Simulation summary

Crystal  Space group  Functional  Remark  Result
monoclinic KNiF5  P2_1  r2SCAN  -  cell volume V (Z = 2) 184.5 Å³
monoclinic CsCu3TiSe4  P2_1/m  r2SCAN  -  cell volume V 449.6 Å³; number of atoms in the cell 18; volume per atom 24.98 Å³
tetragonal Hf3GeO8  I-42m  HSE06  -  cell volume V 259.0 Å³; number of formula units Z 2
tetragonal La4CuZn  P4/mmm  MACE-MPA-0 (machine-learned potential)  -  cell volume V (6 atoms) 176.8 Å³
ZrCuSi2  P4/nmm  LDA  -  cell volume V (Z = 2) 118.6 Å³
tetragonal ScHfN2  P4/mmm  PET-OMat-S (machine-learned potential)  -  cell volume V 46.13 Å³; number of atoms in the cell 4
trigonal Ca2PbI6  P-31m  PET-OMat-S+D3(BJ) (machine-learned potential)  -  cell volume V (9 atoms) 363.0 Å³
trigonal SrMgAg2Ga2  P-3m1  r2SCAN  -  cell volume V 131.5 Å³; number of atoms in the cell 6; volume per atom 21.91 Å³
MgYScPd2  I-4m2  HSE06  -  cell volume V 211.8 Å³; number of formula units Z 2; volume per atom 21.18 Å³
cubic YMnCo4  F-43m  r2SCAN  -  cell volume V 334.6 Å³; number of atoms in the cell 24
rhombohedral barium orthovanadate (Ba3V2O8)  R-3m  PBE  -  cell volume V (hexagonal axes, 39 atoms) 635.7 Å³; volume per atom 16.30 Å³
tetragonal Rb2ZnCrF6  P4/mmm  HSE06  -  cell volume V 147.9 Å³; number of formula units Z 1; volume per atom 14.79 Å³
tetragonal barium iron molybdenum oxide (Ba2FeMoO6)  P4/mmm  r2SCAN  -  cell volume V 131.9 Å³; number of atoms in the cell 10
tetragonal HfZrS4  I-4m2  PBEsol  -  cell volume V 273.7 Å³; number of formula units Z 2
cubic NaBaP  F-43m  LDA  -  cell volume V 367.7 Å³; number of atoms in the cell 12
B2 VRu  Pm-3m  rev-vdW-DF2  -  cell volume V (2 atoms) 26.65 Å³; volume per atom 13.33 Å³
tetragonal MgZn4Se5  I-4  r²SCAN+rVV10  -  cell volume V 463.0 Å³; number of formula units Z 2
monoclinic Ga2Al2SnO8  C2/m  revPBE  -  cell volume V (Z = 2) 302.9 Å³
Al3As2P  Imm2  PET-OMat-S (machine-learned potential)  -  cell volume V 271.2 Å³; number of atoms in the cell 12
tetragonal FeRh2Zn  P4/mmm  r2SCAN  -  cell volume V 53.24 Å³; number of atoms in the cell 4
orthorhombic Ir4ZnB3  Amm2  PBE  -  cell volume V (16 atoms) 187.2 Å³
hexagonal Ga4Se3S  P6_3mc  r²SCAN+rVV10  -  cell volume V 380.8 Å³; number of formula units Z 2
Sn2Si5C  Cmm2  OFR2  -  cell volume V 323.6 Å³; number of atoms in the cell 16; volume per atom 20.23 Å³
orthorhombic nickel monoboride (NiB)  Pnma  PBEsol  -  cell volume V (Z = 4) 62.92 Å³
trigonal Si16Sb8As30Te9  P-3  r²SCAN+rVV10  -  cell volume V 1679 Å³; number of formula units Z 1; volume per atom 26.65 Å³
monoclinic Pd3PtPb2Bi2  Cm  r2SCAN  -  cell volume V 339.5 Å³; number of atoms in the cell 16; volume per atom 21.22 Å³
hexagonal diamond elemental tin  -  PBE  -  cell volume V 149.1 Å³; number of atoms in the cell 4; volume per atom 37.29 Å³
arsenopyrite-type RuSbTe  P21/c  r2SCAN  -  cell volume V 267.7 Å³; number of formula units Z 4
monoclinic Pu3O5N  C2/c  r²SCAN+U  -  cell volume V 469.4 Å³; number of formula units Z 4
tetragonal V2Ni2Au  P4/mbm  PBEsol  -  cell volume V 126.7 Å³; number of atoms in the cell 10
rhombohedral MnMo4  R-3m  PBEsol  not the ground state  cell volume V (hexagonal axes, 15 atoms) 217.0 Å³
tetragonal triiron boride  I-4  r2SCAN  -  cell volume V (Z = 8) 316.2 Å³; volume per atom 9.880 Å³